[r2SCAN with HSE06 band edges] ScWN3 [P21/m], Sc on W's site (remark: further charges may be stable): PL band width W(300 K) for electron capture by the -2 state = 0.49 eV